Computed values

Crystal, Symmetry, Theory, Result
Li5MnOF5, P-6m2, r2SCAN+U, hole mass (in the ab plane) 2.0 m_e
C3H7ClN8, P-1, r2SCAN+rVV10, hole mass (at 14° from the normal to the ab plane) 18 m_e; hole mass (at 7° from a) 46 m_e
Sc(OH)2Cl, P21/m, r2SCAN+rVV10, hole mass (at 9° from a) 0.87 m_e; hole mass (at 9° from the normal to the ab plane) 3.0 m_e; hole mass (along b) 5.8 m_e
ordered MoSe0.5S1.5, P3m1, r2SCAN+rVV10, hole mass (in the ab plane) 0.74 m_e; hole mass (along c) 1.2 m_e
SmScGe2O7, C2, DFT (r2SCAN), hole mass (at 8° from [10−1]) 1.1 m_e; hole mass (at 13° from [101]) 4.5 m_e; hole mass (along b) 7.5 m_e
Pb2Ti3O8, C2/m, r2SCAN+rVV10, hole mass (at 20° from the normal to the bc plane) 0.35 m_e; hole mass (at 20° from c) 1.2 m_e; hole mass (along b) 1.4 m_e
LiZn2Mn3O8, C2/m, r2SCAN+U, hole mass (at 12° from the normal to the bc plane) 1.0 m_e; hole mass (along b) 2.8 m_e; hole mass (at 12° from c) 3.4 m_e
RbLa9Ir4O24, I4/m, DFT (r2SCAN), hole mass (in the ab plane) 4.7 m_e
C12H11FeNO5S, P-1, r2SCAN+rVV10, hole mass (at 17° from [1−10]) 12 m_e; hole mass (at 12° from [11−1]) 38 m_e
Na3InAs2, P21/c, DFT (r2SCAN), hole mass (along b) 0.27 m_e; hole mass (at 19° from a) 1.1 m_e; hole mass (at 19° from the normal to the ab plane) 2.2 m_e
Ag2O (argentous oxide), Ibam, DFT (r2SCAN), hole mass (along c) 0.58 m_e; hole mass (along a) 1.4 m_e; hole mass (along b) 1.4 m_e
SrZnOS (strontium zinc oxysulfide), Pbca, DFT (r2SCAN), hole mass (along b) 0.47 m_e; hole mass (along c) 1.4 m_e; hole mass (along a) 3.2 m_e
RbAmCl6, C2/m, r2SCAN+rVV10, hole mass (along b) 1.8 m_e; hole mass (at 6° from [10−1]) 3.4 m_e
AgBiP2Se6, R-3, r2SCAN+rVV10, hole mass (in the ab plane) 2.6 m_e; hole mass (along c) 1.3 m_e
La3AgSnSe7, P63, r2SCAN+rVV10, hole mass (in the ab plane) 1.6 m_e; hole mass (along c) 0.48 m_e
RbTl2Np3O12, R-3m, DFT (r2SCAN), hole mass (in the ab plane) 1.8 m_e; hole mass (along c) 1.6 m_e
K3GaSb2, Ibam, r2SCAN+rVV10, hole mass (along b) 1.1 m_e; hole mass (along c) 1.9 m_e; hole mass (along a) 3.4 m_e
Cs3GaGe2O7, C2/c, DFT (r2SCAN), hole mass (at 17° from the normal to the bc plane) 7.7 m_e; hole mass (along b) 25 m_e; hole mass (at 17° from c) 47 m_e
C36H16F10O2, P-1, r2SCAN+rVV10, hole mass (at 4° from a) 5.3 m_e
HfHSeBr, R3m, r2SCAN+rVV10, hole mass (in the ab plane) 0.56 m_e; hole mass (along c) 1.9 m_e
PrOBr (praseodymium oxide bromide), P4/nmm, DFT (r2SCAN), hole mass (in the ab plane) 2.1 m_e; hole mass (along c) 1.4 m_e
TlUSbO6, Imma, DFT (r2SCAN), hole mass (along b) 1.4 m_e; hole mass (along a) 2.7 m_e; hole mass (along c) 4.9 m_e
matlockite-type barium fluoride iodide, P4/nmm, r2SCAN+rVV10, hole mass (in the ab plane) 1.3 m_e; hole mass (along c) 16 m_e
RbLiTeI6, P312, r2SCAN+rVV10, hole mass (in the ab plane) 6.0 m_e; hole mass (along c) 25 m_e
FrLiTe, P4/nmm, r2SCAN+rVV10, hole mass (in the ab plane) 0.84 m_e; hole mass (along c) 3.7 m_e
RhOF, P21, DFT (r2SCAN), hole mass (at 5° from the normal to the ab plane) 1.4 m_e; hole mass (along b) 3.8 m_e; hole mass (at 5° from a) 6.2 m_e
NaTlCeCl6, P-31c, r2SCAN+rVV10, hole mass (in the ab plane) 1.3 m_e; hole mass (along c) 0.89 m_e
ErInSnCl6, P312, r2SCAN+rVV10, hole mass (in the ab plane) 1.3 m_e; hole mass (along c) 3.6 m_e
HgNpSnI6, P312, r2SCAN+rVV10, hole mass (in the ab plane) 1.3 m_e; hole mass (along c) 1.6 m_e
MnGaPaO5, C2/c, r2SCAN+U, hole mass (at 20° from a) 2.5 m_e; hole mass (along b) 2.8 m_e; hole mass (at 20° from the normal to the ab plane) 4.6 m_e
K2SrF4, Pbam, DFT (r2SCAN), hole mass (along b) 14 m_e; hole mass (along a) 19 m_e
MgCo3(P2O7)2, P21/c, r2SCAN+U, hole mass (along c) 27 m_e